Simulation summary

Within DFT-r2SCAN, Ca4IrO6 (R-3c) is found to have an Im ε_inter at ħω = 3 eV of 0.82 and an Im ε_inter at ħω = 5 eV of 0.96.